Simulation summary

Rb4H4TeSSe2 (Cm) was studied in r²SCAN, where its d_avg (Rb site to first-shell neighbours) equals 3.520 Å.